Computed values

According to r2SCAN shifted to the HSE06 gap, tetragonal Ba2BrEuO3 (space group P4/nmm, No. 129) has a refractive index for 589 nm light polarised normal to the c axis of 1.87 and a refractive index for 589 nm light polarised parallel to the c-axis of 1.85.